Simulation summary

crystal & space group & functional & result \\
\hline
LiBeN & Pnma & r2SCAN+rVV10 & unit cell volume 103.4 Å³; number of atoms in the cell 12 \\
Ti4Co3Ni & Amm2 & PBEsol & unit cell volume (Z = 2) 206.9 Å³ \\
Ir3CuAl12 & Pmm2 & PET-OMat-S (machine-learned potential) & unit cell volume (16 atoms) 250.1 Å³ \\
Ni4FeGa5 & P4/mmm & PBEsol & conventional cell volume 117.9 Å³; number of atoms in the cell 10 \\
GaAlN2 & R3m & PBEsol & unit cell volume (hexagonal axes) 262.6 Å³; number of atoms in the cell 24 \\
Sc2CoNbO6 & C2/m & PBE & unit-cell volume (20 atoms) 244.3 Å³ \\
SrMgTi2N4 & P4mm & PET-OMat-S (machine-learned potential) & cell volume (8 atoms) 109.8 Å³; volume per atom 13.72 Å³ \\
2H-MoSeS & P63mc & r2SCAN+rVV10 & unit cell volume 115.6 Å³; number of atoms in the cell 6 \\
KAgPtF6 & P312 & PBEsol & conventional cell volume (Z = 1) 158.7 Å³ \\
ZrPd2O6 & P-31m & MS2 & unit-cell volume 101.6 Å³; number of formula units Z 1 \\
RbSnAs & P6_3mc & r2SCAN+rVV10 & unit cell volume 199.6 Å³; number of formula units Z 2 \\
Hf2ZrSnO8 & P-42m & mBEEF & unit-cell volume 134.4 Å³; number of atoms in the cell 12 \\
Na2Ce2RhAs3 & P6_3/mmc & r2SCAN+rVV10 & cell volume (Z = 2) 370.2 Å³; volume per atom 23.14 Å³ \\
AgAl3 & P-6m2 & PBEsol & volume of the conventional unit cell (Z = 1) 65.15 Å³ \\
HfGe2SiO8 & P3 & SevenNet-0 (machine-learned potential) & unit cell volume (Z = 1) 241.1 Å³ \\
beta-V2O5 & P21/m & r2SCAN & cell volume V 163.0 Å³; number of formula units Z 2; volume per atom 11.64 Å³ \\
Cs2PtSe2 & Immm & r2SCAN+rVV10 & volume of the unit cell (Z = 2) 315.8 Å³ \\
TiAgCuGa & F-43m & r2SCAN & unit cell volume 238.9 Å³; number of formula units Z 4 \\
Ruddlesden-Popper Ba2ZrO4 & I4/mmm & vdW-DF & volume of the unit cell 248.5 Å³; number of formula units Z 2 \\
ordered SnTe0.5S0.5 & P4/mmm & PBE & unit-cell volume (4 atoms) 116.7 Å³ \\
Zn2SnS4 & I-42m & SG4 & cell volume (Z = 2) 304.6 Å³ \\
BaSr2AlO4F & I4/mcm & r2SCAN & conventional cell volume 533.9 Å³; number of formula units Z 4; volume per atom 14.83 Å³ \\
ordered Cd0.5Hg0.5Se0.5Te0.5 & P3m1 & PBEsol & volume of the conventional unit cell (8 atoms) 250.9 Å³ \\
CuSO4 & I-4 & r2SCAN & volume of the unit cell (12 atoms) 152.4 Å³; volume per atom 12.70 Å³ \\